First-principles data

According to r2SCAN+rVV10, NaBiPo2 (R-3m) has an energy above hull of 0.0 meV/atom, a cohesive energy of 2.62 eV/atom, a density of 7.80 g/cm³ and a formation energy with spin-orbit coupling of -0.372 eV/atom.
Measurements on BeP2 (phase not stated) find a density of 2.49 g/cm³. At the r²SCAN level, beryllium diphosphide (P4_12_12, no. 92) shows an energy above hull of 22 meV/atom, a cohesive energy of 3.90 eV/atom and a density of 2.39 g/cm³.
According to r²SCAN, V3GaZn2O11 (P-1, no. 2) has an energy above hull of 2 meV/atom, a cohesive energy of 5.28 eV/atom and a density of 4.31 g/cm³.
According to r2SCAN+U, UGaBaO5 (C2/c, no. 15) has an energy above hull of 24 meV/atom and a density of 6.67 g/cm³.
At the r2SCAN+U level, CrZnTlF6 (P312, no. 149) shows an energy above hull of 20 meV/atom, a density of 4.94 g/cm³ and a formation energy with spin-orbit coupling of -2.643 eV/atom.
At the r2SCAN+U level, Fe3NiLi3O8 (R-3m, no. 166) shows an energy above hull of 44 meV/atom and a density of 4.37 g/cm³.
At the r2SCAN+rVV10 level, PrCaKBr6 (P-31c, no. 163) (remark: 4f levels left out) shows an energy above hull of 48 meV/atom and a density of 3.52 g/cm³.
At the r²SCAN level, lutetium digermanate (P-1, no. 2) shows an energy above hull of 46 meV/atom, a cohesive energy of 6.09 eV/atom and a density of 7.48 g/cm³.
At the r²SCAN level, Hg2AgPO4 (Pbam, no. 55) shows an energy above hull of 0.0 meV/atom, a cohesive energy of 3.62 eV/atom, a density of 8.02 g/cm³ and a formation energy with spin-orbit coupling of -1.306 eV/atom.
According to r²SCAN, RhCuGeS4 (Imma, no. 74) has an energy above hull of 0.0 meV/atom, a cohesive energy of 4.13 eV/atom and a density of 5.05 g/cm³.
At the r²SCAN level, CaSbO2At (Cmcm, no. 63) shows an energy above hull of 0.0 meV/atom, a density of 6.25 g/cm³ and a formation energy with spin-orbit coupling of -1.882 eV/atom.
At the r2SCAN+rVV10 level, TlLaI (R-3m) shows an energy above hull of 0.0 meV/atom, a cohesive energy of 3.80 eV/atom, a density of 7.04 g/cm³ and a formation energy with spin-orbit coupling of -1.147 eV/atom.
According to r2SCAN+rVV10, NaRbCsSb (P-3m1, no. 164) has an energy above hull of 2 meV/atom, a cohesive energy of 1.95 eV/atom, a density of 3.55 g/cm³ and a formation energy with spin-orbit coupling of -0.565 eV/atom.
According to r2SCAN+rVV10, RbCs5I6 (C2/m, no. 12) has an energy above hull of 36 meV/atom, a cohesive energy of 2.87 eV/atom, a density of 3.79 g/cm³ and a formation energy with spin-orbit coupling of -1.738 eV/atom.
According to r2SCAN+rVV10, HoSm2Rb3Te6 (C2/m, no. 12) (remark: 4f levels left out) has an energy above hull of 1 meV/atom and a density of 5.51 g/cm³.
At the r2SCAN+rVV10 level, AuYCaTe2Se (Cmcm, no. 63) shows an energy above hull of 104 meV/atom, a cohesive energy of 4.41 eV/atom, a density of 6.80 g/cm³ and a formation energy with spin-orbit coupling of -1.387 eV/atom.
According to r2SCAN+rVV10, CuKRb4Sb2 (R-3m, no. 166) has an energy above hull of 25 meV/atom, a cohesive energy of 2.20 eV/atom, a density of 3.72 g/cm³ and a formation energy with spin-orbit coupling of -0.451 eV/atom.
At the r2SCAN+rVV10 level, C11H10AuCl4N (P-1) shows an energy above hull of 164 meV/atom, a cohesive energy of 4.69 eV/atom, a density of 2.52 g/cm³ and a formation energy with spin-orbit coupling of -0.174 eV/atom.
In the lab, Li2ZrO3 (C2/c) shows a density of 4150 kg/m³ (298 K, theoretical density). According to r²SCAN, monoclinic Li2ZrO3 (C2/c) has an energy above hull of 0.0 meV/atom, a cohesive energy of 5.85 eV/atom and a density of 4.19 g/cm³.
According to r2SCAN+U, CrCoLi2O4 (P2/m, no. 10) has an energy above hull of 11 meV/atom and a density of 4.69 g/cm³.
At the r2SCAN+rVV10 level, In2ZnLiBr5 (Cmc2_1, no. 36) shows an energy above hull of 18 meV/atom, a cohesive energy of 2.81 eV/atom and a density of 4.50 g/cm³.
According to r2SCAN+rVV10, CsRbKBi (F-43m) has an energy above hull of 1 meV/atom, a cohesive energy of 1.81 eV/atom, a density of 4.51 g/cm³ and a formation energy with spin-orbit coupling of -0.523 eV/atom.
At the r²SCAN level, BaCaSn (Pnma) shows an energy above hull of 0.0 meV/atom, a cohesive energy of 3.29 eV/atom, a density of 4.30 g/cm³ and a formation energy with spin-orbit coupling of -0.827 eV/atom.
According to r²SCAN, Sr2CuRh3O8 (Cm) has an energy above hull of 82 meV/atom, a cohesive energy of 4.82 eV/atom and a density of 5.89 g/cm³.